Compound & Symmetry & Theory & Result \\
\hline
VNb$_3$C$_2$N$_2$ & P3m1 & r2SCAN & cell volume V (Z = 1) 85.17 Å³ \\
Ti$_3$Ni & Pm$\bar{3}$n & r2SCAN & cell volume V (8 atoms) 119.4 Å³ \\
SnSSe & P6$_3$mc & LDA & cell volume V (6 atoms) 139.6 Å³ \\
TiGaAl & P$\bar{6}$m2 & r2SCAN & cell volume V 46.85 Å³; number of atoms in the cell 3 \\